Calculations on BaCa3O4 (space group Cmmm) (at 1.5 GPa) with HSE06 hybrid DFT yield a calculated smallest valence-to-conduction band gap at the same k-point of 4.357 eV.
Calculations on amorphous Pb-doped TiO2 (12 cation % Pb) with r2SCAN+rVV10 (remark: a learned potential made the glass) yield a κ_min (Cahill-Pohl, 300 K) of 1.0 W m-1 K-1, a high-temperature minimum thermal conductivity (Cahill model) of 1.2 W m-1 K-1, a longitudinal elastic wave speed of 5.32 km s⁻¹ and a shear-wave velocity VS of 2.80 km s⁻¹.
With r2SCAN meta-GGA, we obtain for trigonal Ta17Mo18CuC18 (space group P3m1) (no spin) a calculated band gap Eg of 0.00 eV.
Calculations on cubic Nd3Ga (space group Pm-3m) with r2SCAN meta-GGA yield a R at λ = 450 nm of 57 %, a R at λ = 550 nm of 68 %, a R at λ = 633 nm of 64 % and a R at λ = 650 nm of 64 %.
Calculations on the (10-1) monoclinic PSe surface (space group P21/c) (Se termination above P, from the bulk band edges) with HSE06 hybrid DFT yield a surface EA of 3.18 eV.
Calculations on trigonal LiPdCu (space group P3m1) with r2SCAN meta-GGA yield a G of 36 GPa and a tensile modulus of 96 GPa.
With r2SCAN+rVV10, we obtain for monoclinic RbNa2In3I6 (space group C2/m) a volume per atom of 39.8 A^3/atom.
With r2SCAN meta-GGA, we obtain for orthorhombic Cu2PtSe4 (space group Imma) an interband ε2 averaged over 800–2500 nm of 20.
Calculations on monoclinic CH8BeF4LiNO (space group P21/c) with r2SCAN+rVV10 yield a H 1s electron count per atom (filled states) of 0.6, an occupied H 1s band centre relative to the VBM of -5.41 eV, a F 2p electron count per atom (filled states) of 5.7 and an occupied F 2p band centre relative to the VBM of -2.46 eV.
Calculations on beta-sodium azide with HSE06 hybrid DFT yield a calculated Eg^dir of 5.81 eV and a calculated E_gap with SO coupling of 5.34 eV.
With r2SCAN meta-GGA, we obtain for tetragonal Sr2Pt3InSn4 (space group P-4m2) a DOS at the Fermi level of 0.38 per eV per atom.
Calculations on tetragonal gallium nitride (space group P42/mnm) with HSE06 hybrid DFT yield an E_form of -0.51 eV/atom. Experiment gives GaN (P63mc) a formation enthalpy of -37.7 kcal/mol, or -0.817 eV/atom (standard heat of formation extracted from N2 equilibrium pressure curve, equilibrium N2 pressure).
Calculations on tetragonal Rb2K2OI2 (space group I4/mmm) with r2SCAN+rVV10 yield a K quadrupolar coupling magnitude of 11.8 MHz, a highest K NQR frequency of 5.92 MHz, an electric field gradient Vzz at O of -0.48 ×10²¹ V/m², a ηQ(O) of 0.00, an O quadrupolar coupling magnitude of 0.296 MHz and a highest O NQR frequency of 0.089 MHz.
Calculations on SrScPt2Cu (space group I-4m2) with r2SCAN meta-GGA yield a ρ × λ (worst axis) of 23.2 ×10⁻¹⁶ Ω m².
With r2SCAN meta-GGA, we obtain for tetragonal Y3Pt12Ga (space group P4/mmm) an ε″ (interband, 3 eV) of 17 and an ε″ (interband, 5 eV) of 10.
Calculations on tetragonal BaPt2Li4 (space group I4/mmm) with r2SCAN meta-GGA yield an E_form of -0.37 eV/atom.
Calculations on orthorhombic CuPtGaO4 (space group Imma) (at 600 K) with r2SCAN meta-GGA yield a 50% quantile of the κL-weighted phonon frequency distribution for a 100 nm grain size of 65 cm^-1 and a 90% quantile of the κL-weighted phonon frequency distribution for a 100 nm grain size of 335 cm^-1.
Calculations on orthorhombic Sr(OH)2·H2O (space group Pmc21) with r2SCAN+rVV10 yield a m*_DOS,h of 4.9 m0, a Nv at room temperature of 2.7e+20 cm^-3 and an energy separation between the two highest valence bands of 0.04 eV.
Calculations on Sn on the In site in monoclinic BiInTeS2 (space group P21/m) with r2SCAN+rVV10 with HSE06 band edges yield a no. of unpaired electrons for defect charge +1 of 0.00 and a no. of unpaired electrons for defect charge 0 of 1.
With r2SCAN meta-GGA, we obtain for Mg3Zn2In (space group P4/mmm) a mean Mg Bader volume of 6.9 Å^3, a mean Zn Bader volume of 29.6 Å^3 and a mean In Bader volume of 35.3 Å^3.
With r2SCAN meta-GGA, we obtain for monoclinic YTiNbO6 (space group P21/c) an E_form of -3.41 eV/atom.
With r2SCAN+rVV10, we obtain for K2CaCuCl5 (space group Cmc21) a ΔE_hull of 11 meV per atom, a cohesive energy (E_coh) of 3.74 eV/atom and a ρ_calc of 2.64 g/cm^3.
With DFT (PBEsol), we obtain for tetragonal LiCaZn3Al4 (space group P4/mmm) a bulk modulus of 67 GPa.
With r2SCAN+rVV10, we obtain for P63/mmc V2AlC(0001) on P212121 BaGeO3(001) a shortest nearest-neighbour distance across the interface of 1.90 angstrom and an interface dipole Δ of 2.69 eV.
Calculations on monoclinic PbThF6 (space group P2/c) with r2SCAN+rVV10 shifted to the HSE06 gap yield a refractive index for 589 nm light polarised parallel to the b-axis of 1.68, a refractive index (589 nm, 41° from c) of 1.68 and a RI at 589 nm (vibration direction 10° from a) of 1.70.
With r2SCAN meta-GGA, we obtain for orthorhombic Fe2CoPt3 (space group Cmmm) (at 10 GPa) a largest Pt–ligand distance in the first coordination shell of 2.679 angstrom and a (V − V0)/V0 of -3.999 %.
Calculations on orthorhombic ScTi2Sb (space group Cmcm) with r2SCAN meta-GGA yield a G of 47.5 GPa, a tensile modulus of 122 GPa, a ν of 0.29, a ρ_calc of 5.39 g/cm^3, a K of 97.1 GPa and an AU of 1.7.
Calculations on an O interstitial in rhombohedral K3MnCrO8 (space group R3m) with HSE06 hybrid DFT yield a (2+/+) CTL above the VBM of 0.11 eV, a (2+/+) CTL below the CBM of 1.94 eV, a (+/0) CTL above the VBM of 1.13 eV and a (+/0) CTL below the CBM of 0.92 eV.
Calculations on hexagonal Zr4C3P (space group P63/mmc) with r2SCAN meta-GGA yield an ε″ (interband, 3 eV) of 13 and an ε″ (interband, 5 eV) of 9.4.
Calculations on a film of TaNi3 (100) on InGaZnO4 (11-20) with r2SCAN+rVV10 with HSE06 band edges (remark: this method failed a lab check: a barrier's change between two metals on one substrate) yield an n-type Schottky barrier of -0.02 eV and a p-type Schottky barrier of 3.01 eV.
With r2SCAN meta-GGA, we obtain for hexagonal Hf2Ti3Ge3 (space group P63/mcm) an E_form of -0.62 eV/atom.
Calculations on rhombohedral LaFe2Si (space group R-3m) with r2SCAN meta-GGA yield a bulk modulus of 96 GPa.